Computed values

- C₆H₆CdN₈O₄ in C2/c, monoclinic: r2SCAN+rVV10 shear modulus 9.4 GPa, Young's modulus 24.9 GPa, Poisson ratio 0.33, density 2.31 g/cm³, hydrostatic bulk modulus 19.6 GPa, universal anisotropy index 4.0
- GeSi₂As₄ in I-42m, tetragonal, at 600 K: r2SCAN lattice thermal conductivity within one 100 nm grain (a) 4.8 W/(m K), lattice thermal conductivity within one 100 nm grain (b) 4.8 W/(m K), lattice thermal conductivity within one 100 nm grain (c) 3.9 W/(m K)
- tetragonal ZrO₂(101)/KAuO₂(001) heterointerface: r2SCAN+rVV10 with HSE06 band edges valence offset (film less substrate) -4.44 eV, conduction offset (film less substrate) -1.65 eV
- PaIn₂NaSe₄ in P2/m, monoclinic: r2SCAN+rVV10 energy above hull 102 meV/atom, cohesive energy 4.05 eV/atom, density 5.93 g/cm³, formation energy with spin-orbit coupling -1.048 eV/atom